We ran r2SCAN on Ba2Pd4PtSn3 (P-4m2) and found that its unscreened plasma energy of free electrons is 4.41 eV, its least unscreened plasma energy over polarisations is 2.70 eV, its lowest plasmon is 11.23 eV, its plasmonic quality −ε1/ε2 at 633 nm is 0.39, its sunlight absorbed by an opaque piece is 39 % and its daylight through a 10 nm film is 38 %.